* tetragonal intermetallic Mn2CoGa3 in #123: r²SCAN with spin-orbit coupling in second variation orbital moment of the most magnetic atom in r2SCAN 0.006 μB